First-principles data

crystal	space group	system	method	remark	result	experiment
monoclinic K2HgSe2 (potassium mercury selenide)	C2/m	-	r²SCAN+rVV10	-	density ρ 4.11 g/cm3; atomisation energy per atom 2.57 eV per atom	-
PtPdNi2Ge4	Pm	+1.2% biaxial strain in the (001) plane	PBEsol	-	N(E) within ~0.2 eV of EF 0.266 states/eV per atom; E_strain 2.729 meV/atom; ⟨σ∥⟩ (tension positive) 2.615 GPa	-
double perovskite La2MnTiO6	-	-	PBE	-	density ρ 6.13 g/cm3; formation energy ΔEcp relative to the most competing phases 40 meV/atom; atomisation energy per atom 6.60 eV per atom	-
orthorhombic Li5Mg3 intermetallic	Cmmm	-	PET-OMAD-S (machine-learned potential)	-	Debye temperature ΘD from the average sound velocity 394.4 K	-
IrB2	P63/mmc	(10-10) surface	r²SCAN+rVV10	-	work function Φ 5.3 eV	-
cubic K2LaIO6	Fm-3m	-	PBE	-	formation energy from the elements -1.7 eV per atom	-
monoclinic nitrate of soda	Cc	-	r2SCAN	-	electronic dielectric constant 2.13; frequency of the lowest Γ-point optical mode 70 cm⁻¹; wavenumber of the highest vibrational mode at the Brillouin zone center with TO–LO splitting 1492 cm⁻¹; average frequency of the IR-active modes 118 cm⁻¹	-
antiperovskite Sr3PbO	-	-	PBEsol	doubtful	mean Gruneisen parameter ⟨γ⟩ (300 K) 1.530	-
orthorhombic Ca9Ag intermetallic	Cmcm	-	PBE	-	density ρ 1.99 g/cm3; formation energy ΔEcp relative to the most competing phases 22 meV/atom; atomisation energy per atom 2.03 eV per atom; density of states at the Fermi level 1.25 per eV per atom	-
hcp zirconium	-	-1.2% uniaxial strain along [11-20]	PBEsol	doubtful: the k-mesh, or the interpolation on it, may be too coarse	λe-ph 0.749	unstrained Zr (P63/mmc): electron–phonon coupling constant 0.41 (empirical value)
cubic strontium diiodide	Fm-3m	-	r²SCAN+rVV10	-	total (electronic + ionic) dielectric constant 9	-
La3Cu3Sb4	I-43d	-	a learned potential, quasi-harmonic to first order, on a structure that the potential relaxed and DFT didn't	-	average linear thermal expansion coefficient at room temperature (machine-learning potential) 12.3 ×10⁻⁶ K⁻¹; linear thermal expansivity α averaged over 300–1000 K with a machine-learned force field 12.6 ×10⁻⁶ K⁻¹; MLIP-predicted mode-averaged Gruneisen parameter at room temperature 1.72; thermal pressure coefficient at room temperature from a machine-learning potential 2.94 MPa/K; lattice thermal expansion coefficient (1/a)(da/dT) at room temperature with an ML potential 12.3 ×10⁻⁶ K⁻¹; linear thermal expansion coefficient along the b axis at room temperature from a machine-learned potential 12.3 ×10⁻⁶ K⁻¹	-
LiCaFeAs2	P21/c	double counting: fixed, kelvin: 600	PBEsol+DMFT at 600 K with a fixed double counting, paramagnetic	-	largest long-lived local moment along one axis in paramagnetic DMFT 2.3 Bohr magnetons; maximum root-mean-square z component of the instantaneous local moment in DMFT 2.68 Bohr magnetons	-
OsBi4I2	I4/m	-	r²SCAN+rVV10	-	density ρ 8.76 g/cm3; formation energy ΔEcp relative to the most competing phases 83 meV/atom; atomisation energy per atom 3.21 eV per atom	-
KRh2P2	I4/mmm	-	r2SCAN	-	electrical resistivity due to phonon scattering at room temperature in the direction of highest conductivity, calculated with r²SCAN 13.56 micro-ohm cm	-
In2GaSb3	Imm2	-	PBE+D3	-	minimum optical phonon frequency ω_min at the Γ point (imaginary modes negative) -26.65 cm⁻¹	-
tetragonal Ba2IrO5 (barium iridium oxide)	P4/mmm	-	r²SCAN+rVV10	-	density ρ 6.80 g/cm3; atomisation energy per atom 5.32 eV per atom	-
Cs2TiSiO5	C2	-	r2SCAN	-	formation energy from the elements -2.8 eV per atom	-
TiAgAl2	P3m1	-	TPSS	-	N(E) within ~0.2 eV of EF 0.924 states/eV per atom; Fermi velocity averaged over the Fermi surface 2.363 10⁵ m/s	-
hexagonal molybdenum(III) chloride	P-62m	-	r²SCAN+rVV10	-	density ρ 3.43 g/cm3; formation energy ΔEcp relative to the most competing phases 13 meV/atom; atomisation energy per atom 3.74 eV per atom	MoCl3 (phase not stated): density 3.74 g/cm³
zinc blende carborundum	-	+4.5% uniaxial strain along [111], other dimensions held	CHGNet 0.3.0 (machine-learned potential)	-	E_strain 20.70 meV/atom; uniaxial tensile stress (negative in compression) 14.17 GPa	-
Sc2AlN3	I4/mmm	+4.5% uniaxial strain along [001], other dimensions held	PBEsol	-	mean nearest-neighbor separation 2.170 Å; d_min(Sc–first shell) 2.183 Å; largest Sc–ligand distance in the first coordination shell 2.432 Å	-
trigonal Zr2HfCN2	P-3m1	-	SevenNet-0 (machine-learned potential)	-	G_VRH 110.7 GPa; modulus of elasticity (Hill average) 288.6 GPa; elastic tensor component C11 387.8 GPa; elastic tensor component C12 171.6 GPa; elastic tensor component C13 175.4 GPa; elastic tensor component C33 384.2 GPa	-
monoclinic InGaO3	C2/m	-	r2SCAN	-	density ρ 6.26 g/cm3; formation energy ΔEcp relative to the most competing phases -1 meV/atom; atomisation energy per atom 4.72 eV per atom	-
cubic CsB6 (cesium boride)	Pm-3m	-	PBE	-	magnetic moment per atom 0.0 μB/atom	-
orthorhombic trifluorosilane	Cmc2_1	-	r²SCAN+D4	-	magnetic moment per atom 0.0 μB/atom	-
orthorhombic TlCuHfSe3 (thallium copper hafnium selenide)	Cmcm	-	r²SCAN+rVV10	-	lowest optic-mode frequency ω_opt,min 32 cm⁻¹; wavenumber of the highest vibrational mode at the Brillouin zone center with TO–LO splitting 223 cm⁻¹	-
trigonal Au2CuIn intermetallic	P3m1	-	PET-OMAD-S (machine-learned potential)	-	minimum optical phonon frequency ω_min at the Γ point (imaginary modes negative) 51.23 cm⁻¹	-
monoclinic TlBa2RuO6 (thallium barium ruthenium oxide)	C2/m	-	r2SCAN	-	density ρ 7.74 g/cm3; formation energy ΔEcp relative to the most competing phases -22 meV/atom; atomisation energy per atom 4.87 eV per atom	-
tetragonal Pt4AgCdP (platinum silver cadmium phosphide)	P4/mmm	-	PBEsol	-	density ρ 15.64 g/cm3; density of states at the Fermi level 0.26 per eV per atom	-
Pb4SiGe7	P3m1	-	PBEsol	-	computed Eg 0.0 eV	-
NaCuHf2Se5	Cmcm	-	HSE06	-	computed Eg^dir 1.31 eV; density ρ 6.42 g/cm3; formation energy ΔEcp relative to the most competing phases -2 meV/atom	-